Computed values

At the hybrid DFT (HSE06) level, Y5NbMo2O16 (space group P2/c) shows a calculated minimum direct band gap of 2.89 eV.